{"formula": "Ga4CaO7", "sg": "C2/c, No. 15", "xc": "r²SCAN+rVV10", "conventional cell volume [Å³]": 643.7, "number of atoms in the cell": 48}
{"formula": "Li3Sn", "sg": "Fm-3m", "xc": "PBEsol", "cell volume [Å³]": 275.1, "number of formula units Z": 4, "volume per atom [Å³]": 17.19}
{"formula": "InGa2AlP4", "sg": "Pm", "xc": "PET-OMAD-S (machine-learned potential)", "unit cell volume [Å³]": 171.8, "number of formula units Z": 1}
{"formula": "CsAg2F3", "sg": "Immm", "xc": "r2SCAN", "unit cell volume [Å³]": 228.3, "number of atoms in the cell": 12}
{"formula": "CdPbCaCl6", "sg": "P-31c, No. 163", "xc": "r²SCAN+rVV10", "unit cell volume [Å³]": 500.6, "number of atoms in the cell": 18}
{"formula": "TaZr2CN2", "sg": "P-3m1, No. 164", "xc": "r2SCAN", "cell volume [Å³]": 71.10, "number of formula units Z": 1}
{"formula": "GeC5Si2", "sg": "Cm, No. 8", "xc": "PBE", "unit cell volume (Z = 2) [Å³]": 154.1}
{"formula": "Bi4Te5S", "sg": "Cm, No. 8", "xc": "rev-vdW-DF2", "volume of the conventional unit cell [Å³]": 670.4, "number of formula units Z": 2}